Simulation summary

crystal	symmetry	functional	result	measured
CaVMnP2	I-4m2	r²SCAN+SOC	V orbital magnetic moment (spin quantization axis along c) -0.024 Bohr magnetons; orbital magnetic moment of vanadium with spins along the a axis -0.024 Bohr magnetons	-
chalcopyrite copper aluminum diselenide	I-42d	r²SCAN	bandgap temperature coefficient dE_g/dT at 300 K -0.32 meV/K; ΔEg(ZPR) -82 meV; total bandgap shift (zero-point + thermal) at 300 K -138 meV; thermal shift of the energy gap on going from 0 to 300 K -56 meV; average ion-clamped dielectric constant 7.00	electronic permittivity 6.3 (298 K, from refractive index squared)